DFT results

According to r2SCAN+D4, tetragonal PoAlGaTe4 (I-4) has a formation enthalpy of -0.4 eV/atom.
According to r2SCAN+rVV10, tetragonal RaFe2Se4 (I4/m) (temp. 600 K) has a third-order anharmonic force in classically sampled thermal configurations as a percent of the harmonic force of 28, a percentage share of four-phonon interactions in the scattering of heat-conducting phonons of 29 and a percentage contribution of tunneling to thermal conductivity of 16.
According to PBEsol+DMFT, orthorhombic RhGeO4 (Cmmm) (under uniaxial strain of +2% in the [010] direction) has a highest long-lived on-site d-electron moment in the paramagnetic (PM) phase of 0.405 Bohr magnetons, a largest instantaneous d-electron local moment of 1.359 Bohr magnetons and a quasiparticle mass renormalization of 1.541.
At the r2SCAN+rVV10 level, monoclinic CrPSe2S2 (C2/m) (temp. 300 K) shows a single-grain lattice thermal conductivity κl (a axis, 100 nm grain) of 6.2 W/(m K), a lattice thermal conductivity along the b axis within a single 100 nm grain of 4.8 W/(m K) and a lattice contribution to the thermal conductivity along c within one grain of size 100 nm of 0.82 W/(m K).
At the HSE level, a vacancy–P defect pair (V_Hf–P_Si) in tetragonal HfSiO4 (I4_1/amd) (remark: the host may rearrange around P_Si–v_Hf(+1); P_Si–v_Hf can rearrange into a lower defect) shows a metastable transition level ε(+1/0) measured from the VBM of 1.56 eV and a metastable transition level ε(+1/0) measured down from the CBM of 5.68 eV.
At the GGA-PBEsol level, A15 Cr3Pt (Pm-3n) shows a formation enthalpy of 0.0 eV/atom.
According to r2SCAN+rVV10, monoclinic Se2IBr (C2/c) has a volume per atom of 36 Å³ per atom.
According to r²SCAN, monoclinic Ca3Au3Sn (C2/m) has a volume per atom of 25 Å³ per atom.